Computed values

When CaIr5 (space group P6/mmm) is calculated with r2SCAN, the theoretical band gap is 0.00 eV.
We ran HSE12s on KNa2AsO4 (space group I222) (on the lattice of KAg2AsO4) and found that its theoretical band gap is 5.65 eV.
We ran TASK on Rb2ZrCl2Br4 (space group C2/m) (-1% uniaxial strain along [010]) and found that its theoretical band gap is 3.88 eV.
We ran r2SCAN on Cu3Zn7 (space group C2/m) and found that its unscreened Drude plasma energy is 9.24 eV, its smallest principal Drude plasma energy ħω_p is 9.04 eV, its lowest-energy plasmon is 12.43 eV, its plasmonic figure of merit −ε′/ε″ at 633 nm is 0.85, its total solar absorptance of an opaque surface is 21 % and its visible light transmission (VLT) through a 10 nm film is 18 %.
We ran r2SCAN on V2MoB4 (space group Immm) and found that its DOS at EF is 0.37 per eV per atom.
When trigonal CrHoTeO6 (space group No. 163) is calculated with r2SCAN+U, the Pugh's ductility index (B/G) is 2.00, the longitudinal elastic wave velocity (vl) is 6.46 km/s, the shear wave velocity is 3.54 km/s, the average speed of sound is 3.95 km/s, the Debye temperature θD is 511 K and the minimum lattice thermal conductivity κ_min is 1.4 W/(m·K).
When N incorporated on the S sublattice in rhombohedral ordered ZnSe0.25S0.75 (space group No. 160) (Wyck. 3a, frac. coords. 0 0 0.56, most defect-favoring growth limit) is calculated with r2SCAN with HSE06 band edges, the defect formation energy at the valence band maximum (q = +1) is 3.27 eV, the defect formation energy at the valence band maximum (q = 0) is 2.64 eV and the defect formation energy at the valence band maximum (q = -1) is 2.77 eV.
When Sr2AlRhO6 (space group Fm-3m) is calculated with r2SCAN, the 3p-projected electron count per Al site in the occupied bands is 0.6, the barycentre of the filled part of the Al 3p band referenced to the Fermi energy is -4.97 eV, the 4d-projected electron count per Rh site in the occupied bands is 6.7, the barycentre of the filled part of the Rh 4d band referenced to the Fermi energy is -4.43 eV, the 2p-projected electron count per O site in the occupied bands is 5.1 and the barycentre of the filled part of the O 2p band referenced to the Fermi energy is -3.05 eV.
When hexagonal AgSc6Te2 (space group No. 189) is calculated with r2SCAN, the DOS at EF is 0.90 per eV per atom.
When tetragonal dilithium telluride (space group No. 129) is calculated with HSE06, the formation energy from the elements is -1.11 eV/atom. Measurements on Li2Te (Fm-3m) find a formation enthalpy of -85 kcal/mol (298 K).
We ran r2SCAN+rVV10 shifted to the HSE06 gap on tetragonal Bi2TlMg2Rb (space group No. 99) and found that its n(E ⊥ c) at 589 nm is 4.37 and its refractive index at 589 nm for light polarized along c is 5.61.
When a W-on-Mg antisite in tetragonal strontium magnesium tungstate (space group No. 87) is calculated with HSE06, the (+4/+3) transition level above the valence band is 3.47 eV, the (+4/+3) transition level below the conduction band is 0.99 eV, the (+3/+2) triple donor level above the valence band is 3.58 eV, the (+3/+2) triple donor level below the conduction band is 0.88 eV, the (+2/+1) double donor level above the valence band is 3.64 eV and the (+2/+1) double donor level below the conduction band is 0.82 eV.
We ran r2SCAN on monoclinic Sn7Al2Sr5 (space group No. 12) and found that its formation energy from the elements is -0.56 eV/atom.
When rhombohedral ordered Na0.5K0.5H (space group No. 160) is calculated with PBEsol (remark: doubtful), the hole effective mass mh* harmonically averaged over directions is 1.168 mₑ.
When a Cu self-interstitial in orthorhombic copper sesquioxide (space group No. 43) (chemical potentials set by the host's decomposition products) is calculated with r2SCAN with HSE06 band edges (remark: further charges may be stable), the defect formation energy at the valence band maximum (q = +3) is -1.87 eV and the defect formation energy at the valence band maximum (q = +2) is -1.33 eV.
When the (111) surface of MnP-type NiSi (space group Pnma) (no spin) is calculated with PBEsol, the surface formation energy is 1.94 J/m².
When orthorhombic In3Ni4Y2 (space group No. 64) is calculated with r2SCAN, the 400–700 nm absorption cross section per volume of a sphere in water in the small-particle limit is 18 μm²/μm³ and the 700–1350 nm absorption cross section per volume of a sphere in water in the small-particle limit is 6.1 μm²/μm³.
We ran r2SCAN on ZnMnInS4 (space group Imma) (at 300 K) and found that its cutoff frequency for 50% of the phonon heat transport is 39 1/cm and its cutoff frequency for 90% of the phonon heat transport is 123 1/cm.
When ilmenite-type MnNiO3 is calculated with r2SCAN+U, the a-axis thermal pressure coefficient at room temperature is 4.1 MPa/K, the ∂Pb/∂T at constant strain at room temperature is 4.1 MPa/K and the thermal pressure slope ∂Pth/∂T along c at room temperature is 4.2 MPa/K.
When GeSe (space group I4/m) is calculated with HSE06, the theoretical band gap is 1.54 eV. Experiment gives GeSe (orthorhombic) a band gap of 1.2 eV (approximate value).
We ran r2SCAN0 on rhombohedral elemental antimony (space group No. 166) and found that its K0 is 34 GPa. In the lab, it shows a bulk modulus of 38.2 GPa (rhombohedral).
We ran PBEsol+DMFT at 600 K, paramagnetic on A-site-ordered perovskite BaLaCo2O6 (space group P4/mmm) (double counting: following, bands: pbesol, kelvin: 600) and found that its DMFT gap in the paramagnetic phase is 0.0 eV, its DMFT long-time local moment along one axis in the paramagnetic state, maximum over sites is 2.75 Bohr magnetons and its largest instantaneous local magnetic moment along one axis from DMFT is 2.95 Bohr magnetons.
We ran r2SCAN+rVV10 on orthorhombic VBa3BS7 (space group No. 62) and found that its electron effective mass along b is 1.6 mₑ, its electron effective mass me* along the a direction is 4.7 mₑ and its electron effective mass along c is 50 mₑ.
We ran r2SCAN on tetragonal ZrMg2 (space group No. 139) and found that its plasma energy ħω_p is 3.45 eV, its Fermi velocity vF (rms) is 5.44 ×10⁵ m/s, its product of electrical resistivity ρ and carrier mean free path λ is 24.4 ×10⁻¹⁶ Ω m², its minimum plasma energy ħω_p is 1.51 eV, its plasma frequency along the direction where it is highest is 4.09 eV and its ρλ product along the best axis is 17.6 ×10⁻¹⁶ Ω m².
When Na2CoO3 (space group C2/m) is calculated with r2SCAN + spin-orbit coupling, the magnetic anisotropy constant K is 0.34 MJ/m³ and the MAE is 0.13 meV per magnetic atom.
When tetragonal Pd2MnV (space group No. 123) is calculated with r2SCAN, the mass per unit volume is 9.12 g cm⁻³.
We ran r2SCAN on rhombohedral LiC3O3N3H3Cl (space group No. 160) and found that its ordinary index of refraction no (E ⊥ c) is 1.691 and its n (E ∥ c) is 1.413.
We ran r2SCAN on the (0001) face of trigonal Ga2Pd2MgSc (space group No. 164) (terminated by a half-occupied layer of Mg, with PdGa beneath) and found that its surface formation energy is 1.08 J/m².
We ran r2SCAN+rVV10 on hexagonal Ga4In2Ni6Zr (space group No. 191) and found that its mass per unit volume is 8.76 g cm⁻³, its energy above the lowest-energy combination of other phases is 50 meV per atom, its cohesive energy per atom is 4.45 eV/atom and its density of states at the Fermi energy is 0.43 per eV per atom.
We ran r2SCAN on tetragonal Al2Ag2Y (space group No. 129) and found that its modulus of rigidity is 31.0 GPa, its Young's modulus is 83.4 GPa, its Poisson coefficient is 0.35, its mass per unit volume is 6.02 g cm⁻³, its bulk modulus of elasticity is 91.2 GPa and its A^U is 0.97.
We ran r2SCAN on tetragonal plumbic oxide (space group No. 87) and found that its 6s-projected electron count per Pb site in the occupied bands is 1.0, its band center ε_6s − E_VBM of occupied Pb states is -6.54 eV, its 6p-projected electron count per Pb site in the occupied bands is 0.9, its band center ε_6p − E_VBM of occupied Pb states is -2.78 eV, its 2p-projected electron count per O site in the occupied bands is 4.9 and its band center ε_2p − E_VBM of occupied O states is -1.55 eV.
When monoclinic TaHgI6 (space group No. 12) is calculated with r2SCAN+rVV10, the ΔE_hull is 55 meV per atom, the cohesive energy per atom is 2.64 eV/atom, the mass per unit volume is 6.16 g cm⁻³ and the heat of formation with spin-orbit effects included is -0.404 eV/atom.